First-principles data

r²SCAN predicts that Pt₂PdTi₂ in P4/mbm has an electric field gradient (EFG) Vzz at titanium nuclei of 3.37 ×10²¹ V/m², an EFG asymmetry parameter η at the Ti site of 0.82, a Ti quadrupolar coupling magnitude of 20.1 MHz, a highest nuclear quadrupole resonance frequency of titanium of 4.00 MHz and an EFG asymmetry parameter η at the Pd site of 0.00.